With r2SCAN, we obtain for monoclinic UB6O12 [Pc] a Wulff area fraction of the main facet family of 89 %.